DFT results

Compound & Symmetry & Functional & Result & measured \\
\hline
Cs$_{4}$Ca$_{3}$InBr$_{12}$ & Im$\bar{3}$m, #229 & HSE06 & largest sphere-integrated In moment magnitude 0.32 μ_B & - \\
NbVO$_{4}$ & P2$_{1}$/c, #14 & HSE06 & largest sphere-integrated V moment magnitude 1.55 μ_B & - \\
CuZn$_{2}$F$_{8}$ & P$\bar{1}$, #2 & HSE06 & largest sphere-integrated Cu moment magnitude 0.59 μ_B; largest sphere-integrated F moment magnitude 0.17 μ_B & - \\
RbFeF$_{3}$ & Cmmm, #65 & HSE06 & largest sphere-integrated Fe moment magnitude 3.49 μ_B & RbFeF3 (Pm-3m): ordered moment = 4.6 μB (for Fe) \\
TlCrGe$_{2}$Cl$_{8}$ & P$\bar{3}$, #147 & HSE06 & largest sphere-integrated Cr moment magnitude 2.74 μ_B & - \\
CrSO4·3H2O & Cc & HSE06 & largest sphere-integrated Cr moment magnitude 3.17 μ_B & - \\
Ba$_{2}$CoF$_{6}$ & P$\bar{1}$, #2 & HSE06 & largest sphere-integrated Co moment magnitude 2.60 μ_B & - \\
K$_{4}$CoO$_{4}$ & P4$_{2}$/nmc, #137 & HSE06 & largest sphere-integrated Co moment magnitude 3.06 μ_B; largest sphere-integrated O moment magnitude 0.37 μ_B & - \\
Bi$_{2}$CuFeO$_{6}$ & R3, #146 & HSE06 & largest sphere-integrated Fe moment magnitude 3.87 μ_B; largest sphere-integrated Cu moment magnitude 1.02 μ_B & - \\
CaFe3(CO3)4 & R3 & HSE06 & largest sphere-integrated Fe moment magnitude 3.47 μ_B & - \\
La$_{2}$CoF$_{8}$ & C2/m, #12 & HSE06 & largest sphere-integrated Co moment magnitude 2.62 μ_B & - \\
SrCo(SO4)2 & R-3 & HSE06 & largest sphere-integrated Co moment magnitude 2.67 μ_B & - \\
FeInGaO$_{4}$ & Imma, #74 & HSE06 & largest sphere-integrated Fe moment magnitude 3.51 μ_B & - \\
K$_{3}$Sr(PO$_{4}$)$_{2}$ & C2/m, #12 & HSE06 & largest sphere-integrated O moment magnitude 0.34 μ_B & - \\
MnGe2I6 & P-31m & HSE06 & largest sphere-integrated Mn moment magnitude 4.62 μ_B & - \\
CaCl₆Cs₂Mn & Fm-3m, no. 225 & HSE06 & largest sphere-integrated Mn moment magnitude 4.50 μ_B & - \\
Mn$_{2}$SiF$_{8}$ & C2/m, #12 & HSE06 & largest sphere-integrated Mn moment magnitude 4.26 μ_B & - \\
Ni$_{4}$O(PO$_{4}$)$_{2}$ & P2$_{1}$/c, #14 & HSE06 & largest sphere-integrated Ni moment magnitude 1.73 μ_B & - \\
C$_{10}$H$_{12}$Br$_{4}$CuN$_{2}$ & C2/c, #15 & HSE06 & largest sphere-integrated Cu moment magnitude 0.59 μ_B & - \\
CsRb$_{2}$OsO$_{4}$ & I$\bar{4}$m2, #119 & HSE06 & largest sphere-integrated Os moment magnitude 0.34 μ_B; largest sphere-integrated O moment magnitude 0.22 μ_B & - \\
(O$_{2}$)Bi$_{2}$F$_{6}$ & Cmce, #64 & HSE06 & largest sphere-integrated O moment magnitude 0.55 μ_B & - \\
SrCa3Cu2O6 & Cm & HSE06 & largest sphere-integrated Cu moment magnitude 0.64 μ_B & - \\
NaScCrCl6 & C2/c & HSE06 & largest sphere-integrated Cr moment magnitude 3.47 μ_B & - \\
LiSrVF6 & P312 & HSE06 & largest sphere-integrated V moment magnitude 1.55 μ_B & - \\